Calculated properties

Formula; Functional; Remark; Result
P63/mmc AuSn(0001) on Immm CsO(010); r²SCAN+rVV10; this method failed a lab check: work of separation; work of separation 0.85 J m-2
Ag2SO4(111)/YNbO4(010) junction; r²SCAN+rVV10; -; "work of separation 0.632 J m-2; closest atomic contact across the interface 2.35 Å; interface dipole potential -0.157 eV"
F-43m AlAs(110) on F-43m LiZnN(110); r²SCAN+rVV10; -; "work of separation 1.16 J m-2; closest atomic contact across the interface 1.84 Å; interface dipole potential 1.56 eV"
AgBr(100)/Cu2CdGeSe4(001) junction; r²SCAN+rVV10; -; "work of separation 0.63 J m-2; closest atomic contact across the interface 2.68 Å; interface dipole potential 0.01 eV"
ScRh3(100)/Au(100) junction; r²SCAN+rVV10; -; "work of separation 3.67 J m-2; closest atomic contact across the interface 2.73 Å; contact potential difference (CPD) -0.669 eV"
KBr(110)/SnSe(100) [Pnma] junction, coincidence cell 2; r²SCAN+rVV10; -; "work of separation 0.266 J m-2; closest atomic contact across the interface 3.15 Å; interface dipole potential -0.451 eV"
cubic PbTiO3(110)/BaMg2P2(0001) junction; r²SCAN+rVV10; -; "work of separation 1.19 J m-2; closest atomic contact across the interface 1.94 Å; interface dipole potential -0.0954 eV"
GaAsO4(01-12)/rhombohedral Al2O3(01-12) junction; r²SCAN+rVV10; -; "work of separation 1.90 J m-2; closest atomic contact across the interface 1.84 Å"
TaB2(0001)/TiTe2(0001) junction; r²SCAN+rVV10; -; "work of separation 1.79 J m-2; closest atomic contact across the interface 2.75 Å; contact potential difference (CPD) -0.117 eV"
P21/c BaO2H2(001) on F-43m AlP(111)A; r²SCAN+rVV10; -; "work of separation 1.52 J m-2; closest atomic contact across the interface 1.87 Å; interface dipole potential -3.22 eV"
InSe(0001) [P63/mmc]/BeTe(110) junction, coincidence cell 3; r²SCAN+rVV10; -; "work of separation 0.172 J m-2; closest atomic contact across the interface 3.68 Å; interface dipole potential 0.0748 eV"
Sb(0001) on LiCl(001) (rock salt structure); r²SCAN+rVV10; this method failed a lab check: a work of adhesion's change between two substrates; "work of separation 0.23 J m-2; min(W_sep, 2γ_metal) 0.23 J m-2; contact angle 104 °"